Within MACE-MPA-0 (machine-learned potential), intermetallic FeTl3 [P42/mnm] is found to have a mean atomic volume of 25.5 Å3/atom.